triclinic ReCaBr5Cl (space group P1, no. 1) / hybrid DFT (HSE06) (remark: not the ground state) / largest atomic spin magnetic moment 2.151 μ_B
monoclinic Gd3RbNa2S6 (gadolinium rubidium sodium sulfide) (space group C2/m, no. 12) / DFT (PBEsol) / largest atomic spin magnetic moment 6.921 μ_B
monoclinic HgCdMn2S3Se (space group Pm, no. 6), in the unit cell of Zn2CdHgS3Se / hybrid DFT (HSE06) / largest atomic spin magnetic moment 4.460 μ_B
trigonal FeRbS2O8 (space group P-3, no. 147) / DFT-LDA (remark: not the ground state) / largest atomic spin magnetic moment 4.146 μ_B
rhombohedral MgVI4 (magnesium vanadium iodide) (space group R-3m, no. 166), ε_[11-20] = +2.4%, uniaxial / optB88-vdW+U / largest atomic spin magnetic moment 2.736 μ_B
trigonal VHf2Pt2S10 (vanadium hafnium platinum sulfide) (space group P-3m1, no. 164) / r²SCAN+rVV10 / largest atomic spin magnetic moment 1.308 μ_B
rhombohedral Mn5Mg2STe6 (space group R3m, no. 160), in the unit cell of Mg2Zn5STe6 / hybrid DFT (HSE06) / largest atomic spin magnetic moment 4.632 μ_B
tetragonal Fe4Ni intermetallic (space group I4/m, no. 87) / DFT (PBEsol) / largest atomic spin magnetic moment 2.482 μ_B
paramontroseite VO2 (space group Pnma, no. 62), ε_[001] = -1%, uniaxial / hybrid DFT (HSE06) / largest atomic spin magnetic moment 0.815 μ_B
tetragonal LiCo2GaO4 (lithium cobalt gallium oxide) (space group I-42m, no. 121) / PBEsol+SOC / largest atomic spin magnetic moment 2.303 μ_B / highest atom-resolved orbital moment m_L in absolute value 0.178 μ_B
In2MnZnF6 (space group Fm-3m) / N12 / largest atomic spin magnetic moment 4.515 μ_B
orthorhombic Cs2Pd2CoS4 (cesium palladium cobalt sulfide) (space group Fmmm, no. 69) / LDA+U / largest atomic spin magnetic moment 2.384 μ_B